DFT results

[HSE06 + spin-orbit coupling] ceria (CeO2) (space group Fm-3m), holes: (S²σ/τ)_max at T = 300 K = 60 ×10¹⁰ W/(m K² s), (S²σ/τ)_max at T = 600 K = 120 ×10¹⁰ W/(m K² s), (S²σ/τ)_max at T = 900 K = 150 ×10¹⁰ W/(m K² s)
[r2SCAN meta-GGA] BaTiSi3O9 (space group P-6c2), at 300 K: phonon frequency below which 50% of the heat is carried for a grain size of 100 nm = 116 cm-1, phonon frequency below which 90% of the heat is carried for a grain size of 100 nm = 362 cm-1
[HSE06 hybrid DFT] orthorhombic LiSc₂TaN₄ (space group #42): calculated VBM–CBM gap = 1.39 eV
[r2SCAN meta-GGA] orthorhombic Mg₂Zr₃PdPt₂Al (space group #38): K_0 = 129 GPa
[r²SCAN + spin-orbit coupling] monoclinic LaCuS₂ (space group #14), hole carriers: 300 K Seebeck coefficient when doped to 1e+18 carriers per cubic centimeter = 468 μV/K, 300 K Seebeck coefficient when doped to 1e+19 carriers per cubic centimeter = 273 μV/K, 300 K Seebeck coefficient when doped to 1e+20 carriers per cubic centimeter = 106 μV/K, 300 K Seebeck coefficient when doped to 1e+21 carriers per cubic centimeter = 53 μV/K
[r²SCAN+rVV10] GaSe(0001) [P6̄m2] on BaAgP(0001) [P6₃/mmc]: ideal work of separation (W_sep) = 0.458 J/m², shortest distance across the interface = 3.23 Å, interface dipole = 2.43 eV
[r²SCAN with HSE06 band edges] La3CuSiS7 (space group P63), Mg on La's site, in the growth that favours it most (remark: further charges may be stable): formation energy at the VBM for charge state +1 = 1.49 eV, formation energy at the VBM for charge state 0 = 1.70 eV, formation energy at the VBM for charge state -1 = 2.31 eV
[HSE06+D3] orthorhombic RuOCl₂ (space group #71): E_f = -0.86 eV atom⁻¹
[r²SCAN+rVV10 shifted to the HSE06 gap] trigonal ordered Cs₁.₅K₀.₅CdCl₄ (space group #164): direct absorption edge (α = 1 μm⁻¹) = 5.55 eV, calculated optical absorption onset relative to E_g = 0.02 eV, direct absorption edge (α = 10 μm⁻¹) = 6.14 eV, direct absorption coefficient at 589 nm = 0.00 per μm, theoretical maximum power conversion efficiency of a 0.5 μm thick solar cell from direct absorption = 0.0 %
[r2SCAN meta-GGA] tetragonal CaMnPdAs₂ (space group #119): CIELAB lightness L* = 69, a* (CIELAB colour) = 3, b* coordinate in CIELAB colour space = -1, CIE 1976 a,b chroma = 3
[r2SCAN meta-GGA] rhombohedral Y₂Co₃Si (space group #166): Drude plasma frequency = 3.17 eV, root-mean-square Fermi velocity = 3.78 ×10⁵ m/s, electrical resistivity times electron MFP = 21.0 ×10⁻¹⁶ Ω m², minimum plasma frequency = 2.72 eV, ω_p,max = 3.92 eV, product of resistivity and electron mean free path along the most favourable axis = 16.4 ×10⁻¹⁶ Ω m²
[WC] InP (space group P42/mnm), (001) surface, 6.2 Å film: CBM depth below vacuum = 4.61 eV [measured: InP (F-43m): surface electron affinity = 4.4 eV (approximate value)]
[r2SCAN meta-GGA] tetragonal SrAg₂F₈ (space group #82): E_f = -2.05 eV atom⁻¹
[r2SCAN meta-GGA] tetragonal Mg₃Rh₅B₂ (space group #127): ε′(633 nm) = -1.8, imaginary relative permittivity (2nk) at 633 nm = 14
[r²SCAN+rVV10] cubic EuOs₄Sb₁₂ (space group #204): electric field gradient V_zz at Eu = 0.00 ×10²¹ V/m², electric field gradient V_zz at Sb = -21.7 ×10²¹ V/m², electric field gradient asymmetry η at the antimony nucleus = 0.43, absolute value of eQV_zz/h at the antimony nucleus = 285 MHz, highest pure quadrupole resonance frequency of antimony = 82.6 MHz
[r²SCAN+rVV10] C14H16O4 (space group P-1): Bader volume averaged over C sites = 9.0 Å^3, Bader volume averaged over H sites = 6.3 Å^3, Bader volume averaged over O sites = 15.3 Å^3